DFT results

## Tl2CuI2F2 (space group P-1)
r²SCAN+U+rVV10 results
average net Bader charge per Tl atom: 0.75 e
average net Bader charge per Cu atom: 1.02 e
average net Bader charge per I atom: -0.49 e
average net Bader charge per F atom: -0.77 e

## RbK2TiBr6 (space group P1)
r²SCAN+U+rVV10 results
average net Bader charge per Rb atom: 0.84 e
average net Bader charge per K atom: 0.86 e
average net Bader charge per Ti atom: 1.83 e
average net Bader charge per Br atom: -0.73 e

## GeNb3O6 (space group P6_3/mcm)
r²SCAN results
average net Bader charge per Ge atom: 1.37 e
average net Bader charge per Nb atom: 1.96 e
average net Bader charge per O atom: -1.21 e

## Be2(BO3)Br (space group R-3c)
r²SCAN results
average net Bader charge per Be atom: 1.76 e
average net Bader charge per B atom: 2.44 e
average net Bader charge per O atom: -1.71 e
average net Bader charge per Br atom: -0.83 e